Simulation summary

## monoclinic Al3InP2Sb2 (Cm), +2.25% shear strain between [010] and [001]
r²SCAN results
minimum optical phonon frequency ω_min at the Γ point (imaginary modes negative): 49.18 cm-1